Simulation summary

[DFT-r2SCAN] Gd2YPt2CuIn3 (#38): E_hull = 0.0 meV/atom, atomization energy per atom = 4.76 eV/atom, density of states at the Fermi level = 0.56 per eV per atom, bare Sommerfeld coefficient = 11.97 mJ/(mol K²), crystallographic density D_x = 10.28 g/cm³, formation energy with SOC = -0.911 eV/atom
[r2SCAN+U] Y2NiTiO6 (yttrium nickel titanium oxide) (#14): S_vib(50 K) = 9 J/(mol K), S_vib(100 K) = 40 J/(mol K), S_vib(200 K) = 118 J/(mol K), S_vib(298 K) = 187 J/(mol K), S_vib(600 K) = 339 J/(mol K), S_vib(1000 K) = 461 J/(mol K)